DFT results

DFT (LDA) run on CrRh2Sn (I4/mmm, No. 139) finished: magnetic moment = 0.00 μB per formula unit
DFT-r2SCAN run on Fe2Rh4Ir3 (C2/m) finished: total spin moment = 0.00 μB/formula unit
DFT-PBE run on UCoGa5 (P4/mmm, No. 123) finished: net moment m per formula unit = 0.00 μB
DFT-r2SCAN run on CrNiAs2 (P-3m1) finished: magnetic moment per formula unit = 0.00 μB